| formula | symmetry | theory | remark | result |
|---|---|---|---|---|
| Ag2InAsS4 | P1 | r²SCAN | signs depend on the cell's orientation | piezoelectric stress coefficient (e31) 0.66 C/m²; piezoelectric stress coefficient (e32) -0.25 C/m²; piezoelectric stress coefficient (e33) -0.01 C/m²; piezoelectric stress coefficient (e34) 0.34 C/m²; piezoelectric stress coefficient (e35) 0.60 C/m²; piezoelectric stress coefficient (e36) 0.07 C/m² |
| In3AsSe3 | Pmn21 | r²SCAN+rVV10 and r²SCAN | signs depend on the cell's orientation | piezoelectric stress coefficient (e15) 0.09 C/m²; piezoelectric stress coefficient (e24) 0.29 C/m²; piezoelectric stress coefficient (e31) -0.05 C/m²; piezoelectric stress coefficient (e32) 0.14 C/m²; piezoelectric stress coefficient (e33) 0.03 C/m² |
| SrLaTa2O3N3 | P1 | r²SCAN | signs depend on the cell's orientation | piezoelectric stress coefficient (e31) 2.56 C/m²; piezoelectric stress coefficient (e32) 2.45 C/m²; piezoelectric stress coefficient (e33) 6.65 C/m²; piezoelectric stress coefficient (e34) 0.04 C/m²; piezoelectric stress coefficient (e35) -0.46 C/m²; piezoelectric stress coefficient (e36) 0.61 C/m² |
| Mg3SeS2 | Cc | r²SCAN | signs depend on the cell's orientation | piezoelectric stress coefficient (e31) 0.16 C/m²; piezoelectric stress coefficient (e32) 0.16 C/m²; piezoelectric stress coefficient (e33) -0.32 C/m²; piezoelectric stress coefficient (e35) 0.00 C/m² |
| LaVN3 | P1 | r²SCAN | signs depend on the cell's orientation | piezoelectric stress coefficient (e11) 0.96 C/m²; piezoelectric stress coefficient (e12) -0.34 C/m²; piezoelectric stress coefficient (e13) 0.33 C/m²; piezoelectric stress coefficient (e14) -0.15 C/m²; piezoelectric stress coefficient (e15) -0.90 C/m²; piezoelectric stress coefficient (e16) 1.27 C/m² |
| LaMgMnSnO6 | Pc | r²SCAN+U and HSE06 | signs depend on the cell's orientation | piezoelectric stress coefficient (e31) 0.09 C/m²; piezoelectric stress coefficient (e32) -0.46 C/m²; piezoelectric stress coefficient (e33) -0.34 C/m²; piezoelectric stress coefficient (e35) -0.97 C/m² |
| MgZn2Se3 | Cc | r²SCAN | signs depend on the cell's orientation | piezoelectric stress coefficient (e31) 0.05 C/m²; piezoelectric stress coefficient (e32) 0.06 C/m²; piezoelectric stress coefficient (e33) -0.11 C/m²; piezoelectric stress coefficient (e35) 0.00 C/m² |
| GaCrWO6 | P42nm | r²SCAN+U and HSE06 | signs depend on the cell's orientation | piezoelectric stress coefficient (e15) -0.25 C/m²; piezoelectric stress coefficient (e31) -0.14 C/m²; piezoelectric stress coefficient (e33) -0.02 C/m² |
| La2Si2O7 | P1 | r²SCAN | signs depend on the cell's orientation | piezoelectric stress coefficient (e21) -0.08 C/m²; piezoelectric stress coefficient (e22) 0.17 C/m²; piezoelectric stress coefficient (e23) 0.41 C/m²; piezoelectric stress coefficient (e24) 0.04 C/m²; piezoelectric stress coefficient (e25) 0.11 C/m²; piezoelectric stress coefficient (e26) 0.18 C/m² |
| InAl2Sb3 | Cc | r²SCAN+rVV10 and r²SCAN | signs depend on the cell's orientation | piezoelectric stress coefficient (e31) 0.04 C/m²; piezoelectric stress coefficient (e32) 0.06 C/m²; piezoelectric stress coefficient (e33) -0.10 C/m²; piezoelectric stress coefficient (e35) -0.01 C/m² |
| InSe3 | P1 | r²SCAN+rVV10 and r²SCAN | signs depend on the cell's orientation | piezoelectric stress coefficient (e21) -0.05 C/m²; piezoelectric stress coefficient (e22) -0.17 C/m²; piezoelectric stress coefficient (e23) -0.44 C/m²; piezoelectric stress coefficient (e24) 0.08 C/m²; piezoelectric stress coefficient (e25) -0.01 C/m²; piezoelectric stress coefficient (e26) -0.09 C/m² |
| InGa2Sb3 | Cc | r²SCAN+rVV10 and r²SCAN | signs depend on the cell's orientation | piezoelectric stress coefficient (e11) -0.16 C/m²; piezoelectric stress coefficient (e12) 0.17 C/m²; piezoelectric stress coefficient (e13) 0.00 C/m²; piezoelectric stress coefficient (e15) -0.12 C/m²; piezoelectric stress coefficient (e24) -0.11 C/m²; piezoelectric stress coefficient (e26) 0.16 C/m² |
| AgP3Se6 | C2 | r²SCAN+rVV10 and r²SCAN | signs depend on the cell's orientation | piezoelectric stress coefficient (e14) -0.58 C/m²; piezoelectric stress coefficient (e16) 0.91 C/m²; piezoelectric stress coefficient (e21) -0.01 C/m²; piezoelectric stress coefficient (e22) -2.28 C/m²; piezoelectric stress coefficient (e23) -0.12 C/m²; piezoelectric stress coefficient (e25) -0.21 C/m² |
| Ag2AsPSe4 | P1 | r²SCAN+rVV10 and r²SCAN | signs depend on the cell's orientation | piezoelectric stress coefficient (e21) -0.11 C/m²; piezoelectric stress coefficient (e22) -0.25 C/m²; piezoelectric stress coefficient (e23) -0.16 C/m²; piezoelectric stress coefficient (e24) 0.01 C/m²; piezoelectric stress coefficient (e25) -0.02 C/m²; piezoelectric stress coefficient (e26) 0.05 C/m² |
| SeS | C2 | r²SCAN+rVV10 and r²SCAN | signs depend on the cell's orientation | piezoelectric stress coefficient (e34) -0.13 C/m²; piezoelectric stress coefficient (e36) -0.12 C/m² |
| CoMn2SiO4 | Cm | r²SCAN+U and HSE06 | signs depend on the cell's orientation | piezoelectric stress coefficient (e11) 0.17 C/m²; piezoelectric stress coefficient (e12) -0.28 C/m²; piezoelectric stress coefficient (e13) 0.25 C/m²; piezoelectric stress coefficient (e15) 0.39 C/m²; piezoelectric stress coefficient (e24) 0.10 C/m²; piezoelectric stress coefficient (e26) 0.01 C/m² |
| MgInAlSe4 | I-4 | r²SCAN+rVV10 and r²SCAN | signs depend on the cell's orientation | piezoelectric stress coefficient (e14) 0.22 C/m²; piezoelectric stress coefficient (e15) 0.01 C/m²; piezoelectric stress coefficient (e31) 0.02 C/m²; piezoelectric stress coefficient (e36) 0.23 C/m² |
| gillespite II (BaFeSi4O10) | - | r²SCAN+U and HSE06 | signs depend on the cell's orientation | piezoelectric stress coefficient (e14) 0.18 C/m²; piezoelectric stress coefficient (e25) 0.01 C/m²; piezoelectric stress coefficient (e36) -0.03 C/m² |
| inverse spinel MgGa2O4 | P4122 | r²SCAN | signs depend on the cell's orientation | piezoelectric stress coefficient (e14) -0.02 C/m² |
| LiGeBO4 | I-4 | r²SCAN | signs depend on the cell's orientation | piezoelectric stress coefficient (e14) -0.24 C/m²; piezoelectric stress coefficient (e15) 0.17 C/m²; piezoelectric stress coefficient (e31) 0.18 C/m²; piezoelectric stress coefficient (e36) -0.61 C/m² |
| TeOF2 | P21 | r²SCAN | signs depend on the cell's orientation | piezoelectric stress coefficient (e14) -0.16 C/m²; piezoelectric stress coefficient (e16) 0.22 C/m²; piezoelectric stress coefficient (e21) 0.20 C/m²; piezoelectric stress coefficient (e22) -0.45 C/m²; piezoelectric stress coefficient (e23) 0.16 C/m²; piezoelectric stress coefficient (e25) -0.38 C/m² |
| MgAs2 | I4122 | r²SCAN | signs depend on the cell's orientation | piezoelectric stress coefficient (e14) 0.06 C/m² |
| RbMgBO3 | P213 | r²SCAN | signs depend on the cell's orientation | piezoelectric stress coefficient (e14) -0.01 C/m² |
| Ag3NbS4 | P-43m | r²SCAN+rVV10 and r²SCAN | signs depend on the cell's orientation | piezoelectric stress coefficient (e14) -0.03 C/m² |
| MgTa2S4 | Imm2 | r²SCAN | signs depend on the cell's orientation | piezoelectric stress coefficient (e15) -0.09 C/m²; piezoelectric stress coefficient (e24) -0.14 C/m²; piezoelectric stress coefficient (e31) -0.24 C/m²; piezoelectric stress coefficient (e32) -0.08 C/m²; piezoelectric stress coefficient (e33) 0.07 C/m² |
| SrCa3V4O12 | Pm | r²SCAN+U and HSE06 | signs depend on the cell's orientation | piezoelectric stress coefficient (e11) 0.52 C/m²; piezoelectric stress coefficient (e12) 0.38 C/m²; piezoelectric stress coefficient (e13) 0.12 C/m²; piezoelectric stress coefficient (e15) 1.36 C/m²; piezoelectric stress coefficient (e24) 0.05 C/m²; piezoelectric stress coefficient (e26) 0.03 C/m² |
| cinnabar HgTe | - | r²SCAN+rVV10 and r²SCAN | signs depend on the cell's orientation | piezoelectric stress coefficient (e11) 0.42 C/m²; piezoelectric stress coefficient (e14) -0.78 C/m² |
| CsLaP4O12 | P21 | r²SCAN | signs depend on the cell's orientation | piezoelectric stress coefficient (e14) -0.05 C/m²; piezoelectric stress coefficient (e16) -0.08 C/m²; piezoelectric stress coefficient (e21) -0.06 C/m²; piezoelectric stress coefficient (e22) -0.02 C/m²; piezoelectric stress coefficient (e23) 0.03 C/m²; piezoelectric stress coefficient (e25) 0.01 C/m² |
| Ca3La3(BO3)5 | P63mc | r²SCAN | signs depend on the cell's orientation | piezoelectric stress coefficient (e15) 0.05 C/m²; piezoelectric stress coefficient (e31) 0.08 C/m²; piezoelectric stress coefficient (e33) -0.02 C/m² |
| AgCu3In4Te8 | P1 | r²SCAN+rVV10 and r²SCAN | signs depend on the cell's orientation | piezoelectric stress coefficient (e21) 0.00 C/m²; piezoelectric stress coefficient (e22) 0.00 C/m²; piezoelectric stress coefficient (e23) 0.00 C/m²; piezoelectric stress coefficient (e24) 0.00 C/m²; piezoelectric stress coefficient (e25) -0.04 C/m²; piezoelectric stress coefficient (e26) 0.03 C/m² |
| ZnMnCr4S8 | F-43m | r²SCAN and HSE06 | signs depend on the cell's orientation | piezoelectric stress coefficient (e14) 0.07 C/m² |
| ordered MgTe0.5Se0.5 | R3m | r²SCAN+rVV10 and r²SCAN | signs depend on the cell's orientation | piezoelectric stress coefficient (e15) -0.10 C/m²; piezoelectric stress coefficient (e22) -0.14 C/m²; piezoelectric stress coefficient (e31) -0.09 C/m²; piezoelectric stress coefficient (e33) 0.25 C/m² |